Crystal	Symmetry	Functional	Cell volume V (Z = 2) [Å³]
Sb2O2(Se2O5)(SeO3)2	Pc	r²SCAN	534.7